First-principles data

Ni4MnFe2 [Imm2] | HSE06 hybrid DFT (remark: another spin order may be lower) | total spin moment 12.71 μB/formula unit
CoRhCr2 [Fm-3m] | GGA-PBE (remark: another spin order may be lower) | total spin moment 5.90 μB per formula unit